| formula | space group | method | remark | result |
|---|---|---|---|---|
| CoPdZrO6 | P-31m, no. 162 | r2SCAN+U | - | density ρ 6.03 g/cm^3; energy above the convex hull of competing phases 166 meV/atom |
| glassy Ga0.09Ge0.06Si0.18Se0.67 | - | r2SCAN+rVV10 | a learned potential made the glass | density ρ 3.804 g/cm^3; modulus of elasticity 17.550 GPa; ⟨CN⟩ 2.747; average nearest-neighbor bond length 2.342 Å; ΔE_form -0.381 eV atom⁻¹ |